With r2SCAN+U+rVV10, we obtain for CoC8O4F4·4H2O(1-10) (space group P-1) (outermost layer H, subsurface OH, half a layer of O, H and F, from the bulk band edges) an E_vac − E_CBM of 3.21 eV.